DFT results

AgCl6K2Sb in Fm-3m, no. 225 by PET-OMat-S (machine-learned potential) => volume of the conventional unit cell 1225 Å³, number of formula units Z 4
Ra2ScPaO6 in Fm-3m by DFT (PBE) => cell volume 654.8 Å³, number of atoms in the cell 40
Al2N4SnZn in Pm, no. 6 by MS1 => unit cell volume (8 atoms) 96.07 Å³
MoTi4 in I4/m, no. 87 by EAM (force field) => conventional cell volume 172.3 Å³, number of formula units Z 2, volume per atom 17.23 Å³
Ru3AgCu4 in P2/m by PET-OMat-S (machine-learned potential) => volume of the conventional unit cell (8 atoms) 107.6 Å³, volume per atom 13.45 Å³
AgCu2Li3P2S8 in C2, no. 5 by hybrid DFT (HSE06) => cell volume (Z = 2) 615.4 Å³, volume per atom 19.23 Å³
AgZn3ScSe5 in P3m1 by r2SCAN+rVV10 => cell volume 216.4 Å³, number of atoms in the cell 10, volume per atom 21.64 Å³
Al2N5Sc3 in C2/m, no. 12 by DFT (r2SCAN) => conventional cell volume 205.2 Å³, number of formula units Z 2
Er2Mn6As5 in I4/mmm by DFT (PBE) => cell volume (26 atoms) 422.8 Å³, volume per atom 16.26 Å³
ordered In0.5Al0.5As0.5Sb0.5 in Pmmn, no. 59 by DFT (PBEsol) => cell volume 179.3 Å³, number of atoms in the cell 8
BCaNi6Zr in P4mm, no. 99 by PET-OMat-S (machine-learned potential) => cell volume V 115.8 Å³, number of atoms in the cell 9, volume per atom 12.87 Å³
KMn2Se2 in Fmmm, no. 69 by DFT (r2SCAN) => volume of the conventional unit cell 465.8 Å³, number of formula units Z 4